First-principles data

We ran r2SCAN on 197Au Mössbauer spectroscopy of AuAg7 (Fm-3m, No. 225) and found that its quadrupole splitting (Au) is 0.00 mm/s.